{"compound": "post-titanite CaGe2O5", "system": "(0 1 0) facet", "method": "r2SCAN meta-GGA", "surface formation energy [J/m^2]": 1.40}
{"compound": "Ca4Al2Si2O11", "space_group": "C2, No. 5", "system": "(1 0 0) facet", "method": "r2SCAN+rVV10", "surface formation energy [J/m^2]": 1.66}
{"compound": "rhombohedral PbNb2O6", "space_group": "R3m, No. 160", "system": "(0001) facet", "method": "r2SCAN meta-GGA", "surface formation energy [J/m^2]": 0.78}
{"compound": "La2Sb", "space_group": "Pnma, No. 62", "system": "(0 0 1) facet, thickness t = 5.2 Å", "method": "HSE06 hybrid DFT", "remark": "doubtful: it includes the strain energy of another functional's geometry", "surface formation energy [J/m^2]": 0.85}
{"compound": "Fe7In(PO4)8", "space_group": "P1, No. 1", "system": "(1 0 2) facet", "method": "r2SCAN+U", "remark": "perhaps lowered by a distortion", "surface formation energy [J/m^2]": 0.55}
{"compound": "Ti2Ge3Si", "space_group": "Pmma, No. 51", "system": "(0 1 0) facet, a half layer of TiGeSi termination above TiGe2", "method": "r2SCAN meta-GGA", "surface formation energy [J/m^2]": 1.76}
{"compound": "orthorhombic Ca2Si", "system": "(1 0 0) facet, Ca termination above Ca and 2 Si", "method": "r2SCAN meta-GGA", "surface formation energy [J/m^2]": 0.76}
{"compound": "Pt3Ga2Si4", "space_group": "P4/mbm, No. 127", "system": "(1 1 2) facet", "method": "r2SCAN meta-GGA", "surface formation energy [J/m^2]": 1.03}
{"compound": "tetragonal Mo2B", "space_group": "I4/mcm, No. 140", "system": "(0 0 1) facet", "method": "r2SCAN meta-GGA", "surface formation energy [J/m^2]": 3.00}
{"compound": "V2B3", "space_group": "Cmcm, No. 63", "system": "(1 1 1) facet", "method": "r2SCAN meta-GGA", "surface formation energy [J/m^2]": 2.97}
{"compound": "Nb4NiGe", "space_group": "I422, No. 97", "system": "(1 1 1) facet, without spin polarization", "method": "r2SCAN meta-GGA", "surface formation energy [J/m^2]": 2.47}
{"compound": "antiperovskite Ca3PbO", "space_group": "Pm-3m", "system": "(110) surface, ending in half a plane of Ca over CaPbO", "method": "r2SCAN meta-GGA", "surface formation energy [J/m^2]": 0.91}
{"compound": "LiIn2Ga4", "space_group": "Fmmm, No. 69", "system": "(3 3 1) facet", "method": "r2SCAN meta-GGA", "surface formation energy [J/m^2]": 0.54}
{"compound": "TiRhCu2", "space_group": "I4/mmm, No. 139", "system": "(1 0 0) facet, thickness t = 3.6 Å", "method": "rMS-RPBEl", "remark": "doubtful: it includes the strain energy of another functional's geometry", "surface formation energy [J/m^2]": 2.04}
{"compound": "MgAl2Te4", "space_group": "I-4, No. 82", "system": "(2 1 1) facet", "method": "r2SCAN meta-GGA", "surface formation energy [J/m^2]": 0.45}
{"compound": "α-Cu2P2O7", "space_group": "C2/c", "system": "(110) surface, ending in 3 O over Cu", "method": "r2SCAN meta-GGA", "surface formation energy [J/m^2]": 0.58}
{"compound": "TiV2Mo6", "space_group": "P-31m", "system": "(11-22) surface", "method": "r2SCAN meta-GGA", "surface formation energy [J/m^2]": 3.09}
{"compound": "Sr2VN3", "space_group": "C2/c", "system": "(010) surface, ending in 2 Sr over 2 N", "method": "r2SCAN meta-GGA", "surface formation energy [J/m^2]": 0.73}
{"compound": "Mg4P6N12Te", "space_group": "R3m", "system": "(01-12) surface", "method": "r2SCAN meta-GGA", "remark": "may be polar", "surface formation energy [J/m^2]": 1.86}
{"compound": "ZrTe3", "space_group": "Cmcm, No. 63", "system": "(0 4 1) facet", "method": "r2SCAN+D4", "surface formation energy [J/m^2]": 0.20}
{"compound": "Y3Pt3InSb2", "space_group": "Imm2, No. 44", "system": "(1 0 0) facet", "method": "r2SCAN meta-GGA", "surface formation energy [J/m^2]": 1.17}
{"compound": "M-YTaO4", "system": "(1 1 0) facet, YO termination above O", "method": "r2SCAN meta-GGA", "surface formation energy [J/m^2]": 1.24}
{"compound": "Ag2PbZnS4", "space_group": "I-4, No. 82", "system": "(1 0 3) facet", "method": "r2SCAN+rVV10", "surface formation energy [J/m^2]": 0.50}
{"compound": "RbAuZn", "space_group": "P-3m1, No. 164", "system": "(0001) facet", "method": "DFT-LDA", "surface formation energy [J/m^2]": 0.13}